Task: estimate the DFT-PBEsol result for ilmenite-type zinc metagermanate (space group #148).
Answer: unit cell volume (hexagonal axes, Z = 6) 297.5 Å³ and volume per atom 9.917 Å³

Q: What does DFT-PBEsol give for Ca2Zn2O2SeTe (space group #156)?
A: The unit cell volume (8 atoms) is 156.6 Å³ and the volume per atom is 19.57 Å³.